Task: estimate the mTASK result for SnMg2SiN4 [I-42m] (-4.5% uniaxial strain along [100], other dimensions held).
Answer: calculated VBM–CBM gap 2.84 eV

Q: What does r²SCAN give for the (10-10) surface of Cs2ScCoBr6 [P-3m1] (13.1 Å film)?
A: The surface energy per unit area is 0.12 J m⁻².

Q: What does r²SCAN give for Au6Ag [P4/mmm]?
A: The DOS at EF is 0.21 per eV per atom.

Q: What does r²SCAN+rVV10 give for Ag2NaKSe2 [P-3m1]?
A: The electron effective mass is 0.10 m0.

Task: estimate the r²SCAN result for Ba2Au6Tl5In [Pm].
Answer: volume 26.1 A^3/atom

Task: estimate the GGA-PBEsol result for Pd8CoCa6Si3 [C2/m].
Answer: formation energy from the elements -0.75 eV atom⁻¹

Task: estimate the GGA-PBEsol result for Mg2Si (magnesium silicide) [Fm-3m] (-2% biaxial strain in the (111) plane).
Answer: lowest zone-center optical phonon frequency (negative if imaginary) 268.0 cm-1

Q: What does HSE give for the N(O)–Si(Ga) complex in beta-gallium(III) oxide [C2/m]?
A: The metastable (+4/+3) transition level above the valence band is 1.27 eV and the metastable (+4/+3) transition level below the conduction band is 2.91 eV.